Simulation summary

PET-OMat-S (machine-learned potential) gives LiBiTe2 (I41/amd) a unit cell volume (Z = 4) of 482.5 Å³.

HSEsol predicts that trigonal CdCl2 (No. 164) has a unit-cell volume of 79.50 Å³ and a number of atoms in the cell of 3.

r2SCAN+rVV10 predicts that PmSmN2 (R-3m) has a unit cell volume (hexagonal axes) of 195.4 Å³ and a number of formula units Z of 3.

PET-OMat-S (machine-learned potential) gives trigonal AlAuTe2 (No. 164) a volume of the conventional unit cell (4 atoms) of 99.86 Å³.

PBE predicts that CaHgPbSe3 (P-6) has a cell volume (Z = 1) of 219.8 Å³ and a volume per atom of 36.63 Å³.

r2SCAN gives orthorhombic NaCsSiO3 (No. 69) a unit-cell volume of 861.1 Å³, a number of formula units Z of 8 and a volume per atom of 17.94 Å³.

PET-OMAD-S (machine-learned potential) predicts that tetragonal SiPt (No. 119) has a unit cell volume (Z = 2) of 61.25 Å³.

HSE06 gives AgMnO4 (P21/c) a unit-cell volume of 361.7 Å³, a number of atoms in the cell of 24 and a volume per atom of 15.07 Å³.

r2SCAN predicts that monoclinic Al3InN3Sb (No. 8) has a cell volume (Z = 2) of 258.7 Å³.

r2SCAN gives tetragonal GaRh5As (No. 123) a unit cell volume of 102.2 Å³ and a number of formula units Z of 1.

SevenNet-l3i5 (machine-learned potential) predicts that Ni2CoTaO6 (R3) has a unit cell volume (hexagonal axes) of 319.9 Å³ and a number of formula units Z of 3.

SevenNet-0 (machine-learned potential) predicts that tetragonal PtRh2Fe (No. 119) has a volume of the unit cell of 112.0 Å³ and a number of formula units Z of 2.

LDA gives trigonal NiPdCoFe3 (No. 156) a volume of the conventional unit cell of 67.51 Å³ and a number of formula units Z of 1.

r2SCAN+D4 predicts that As3S6I (P1) has a unit cell volume (Z = 1) of 285.8 Å³.

SevenNet-l3i5 (machine-learned potential) predicts that orthorhombic TlGaMn4 (No. 65) (remark: doubtful: it relaxed to a cell whose proportions differ from the given one's by over 8%) has a volume of the conventional unit cell (Z = 2) of 168.2 Å³.

PET-MAD-S 1.6 (machine-learned potential) gives monoclinic Al6WTa (No. 12) a unit cell volume of 243.2 Å³, a number of formula units Z of 2 and a volume per atom of 15.20 Å³.

PBEsol gives tetragonal ordered Ga0.2Al0.8Sb (No. 119) a volume of the unit cell (20 atoms) of 583.9 Å³.

r2SCAN predicts that cubic AlLu3 (No. 221) has a cell volume V of 98.36 Å³ and a number of atoms in the cell of 4.

r2SCAN+D3(BJ) predicts that Hf2TiS6 (P-3m1) has a volume of the unit cell of 190.6 Å³ and a number of atoms in the cell of 9.

PBEsol predicts that Ru2O3 (Cmcm) has a unit-cell volume (20 atoms) of 205.0 Å³.

PBE gives MgCoO2 (P3m1) (remark: not the ground state) a unit cell volume of 48.14 Å³ and a number of atoms in the cell of 4.

r2SCAN+rVV10 predicts that Ce3SiS2 (Immm) has a cell volume (12 atoms) of 307.9 Å³ and a volume per atom of 25.66 Å³.

PBEsol predicts that C40 VSi2 (No. 181) has a conventional cell volume of 112.9 Å³ and a number of formula units Z of 3.

GFN1-xTB (tight binding) gives orthorhombic In4N3As (No. 25) a unit cell volume of 152.9 Å³, a number of formula units Z of 1 and a volume per atom of 19.11 Å³.

SevenNet-l3i5 (machine-learned potential) gives rhombohedral Ni4CaO8 (No. 166) a unit-cell volume (hexagonal axes) of 475.6 Å³, a number of atoms in the cell of 39 and a volume per atom of 12.19 Å³.

PBE predicts that CsCl-type AlCo has a cell volume (2 atoms) of 23.16 Å³.

PBEsol gives rock salt KI a unit cell volume of 345.2 Å³ and a number of formula units Z of 4.

r2SCAN gives orthorhombic Al3La2Ge (No. 25) a unit cell volume (6 atoms) of 147.9 Å³.

TM gives tetragonal In6PAs3Sb2 (No. 115) a cell volume of 355.9 Å³ and a number of atoms in the cell of 12.

optB88-vdW predicts that Sn2SiGe3 (P3m1) has a cell volume V of 166.2 Å³ and a number of formula units Z of 1.

r2SCAN predicts that CaPdPb (P-62m) has a volume of the unit cell of 209.9 Å³ and a number of atoms in the cell of 9.

PBEsol predicts that rhombohedral Ga3Sr2Li14 (No. 155) has a unit cell volume (hexagonal axes, 57 atoms) of 1170 Å³.